DFT results

formula & space group & theory & remark & result \\
\hline
VAu2 & Cmcm & MACE-MPA-0 (machine-learned potential) & doubtful & volume of the unit cell 200.9 Å³; number of atoms in the cell 12; volume per atom 16.74 Å³ \\
CsNaS2 & P6_3/mmc & r²SCAN+rVV10 & - & unit cell volume 246.2 Å³; number of atoms in the cell 8 \\
Ta4Ni5Si3 & Amm2 & PBE & - & unit cell volume 314.9 Å³; number of atoms in the cell 24 \\
CN2S2Cl2 & Cmme & r²SCAN+D4 & - & conventional cell volume (28 atoms) 567.3 Å³ \\
Hf3Se2 & P6_3/mmc & r2SCAN & - & volume of the conventional unit cell 201.9 Å³; number of formula units Z 2 \\
Cs2NaBiBr6 & Fm-3m & HSE06 & - & unit cell volume 1538 Å³; number of formula units Z 4 \\
AlMoO3 & R-3 & r²SCAN+U & - & volume of the conventional unit cell (hexagonal axes) 304.5 Å³; number of formula units Z 6 \\
Ta3Pd & Pm-3n & optPBE-vdW & - & unit cell volume 141.0 Å³; number of formula units Z 2; volume per atom 17.62 Å³ \\
Ge3Si & Cm & PBE & - & cell volume 367.2 Å³; number of formula units Z 4; volume per atom 22.95 Å³ \\
CaSmGa2Al2 & Imm2 & r2SCAN & - & unit cell volume (Z = 2) 244.9 Å³ \\
AlB2N3 & Cmc2_1 & MACE-MPA-0+D3(BJ) (machine-learned potential) & - & cell volume V (Z = 4) 169.3 Å³ \\
RuNbCN & R3m & PET-OMat-S (machine-learned potential) & - & volume of the unit cell (hexagonal axes, 12 atoms) 131.1 Å³ \\